First-principles data

According to r2SCAN+D4, 1T''-VTe2 (remark: the magnetic order is undecided) has a net spin moment of 0.50 μB per atom.

At the r2SCAN+rVV10 with HSE06 band edges level, the point defect In_Cd in rhombohedral CdAlSbTe (space group R3m) (remark: further charges may be stable) shows a trap level E_t − E_v (1+/1-) of 1.51 eV and a trap depth E_c − E_t (1+/1-) of 0.27 eV.

According to PET-OMAD-S+D3(BJ) (machine-learned potential), trigonal Ti2Sn3S7Se3 (space group P3m1) (+0.75% axial strain in the [11-20] direction) (remark: doubtful) has a lowest q = 0 optical phonon frequency ν_opt (minus sign if imaginary) of 20.53 cm^-1.

At the r2SCAN+rVV10 with HSE06 band edges level, the point defect S_Sb in triclinic SbPS4 (space group P-1) (2i site, fractional coordinates 0.14, 0.98, 0.34, growth regime where this defect forms most readily) shows a ΔE_f(q = +1) with the Fermi energy at the VBM of 0.30 eV, a ΔE_f(q = 0) with the Fermi energy at the VBM of 1.11 eV and a ΔE_f(q = -1) with the Fermi energy at the VBM of 1.94 eV.

At the hybrid DFT (HSE06) level, CoCrCl6 (space group C2) shows a calculated band gap E_g of 3.23 eV.

At the DFT (r2SCAN) level, monoclinic Pd5AuH4 (space group C2/m) shows a mean Bader atomic volume of palladium of 15.4 Å3, a mean Bader atomic volume of gold of 18.8 Å3 and a mean Bader atomic volume of hydrogen of 2.9 Å3.

According to DFT (r2SCAN), A15 Nb3Al (space group Pm-3n) has a cohesion energy of 5.95 eV atom⁻¹.

According to DFT (r2SCAN), monoclinic Mg2Cd2TeSe3 (space group C2) has an incompressibility of 47 GPa.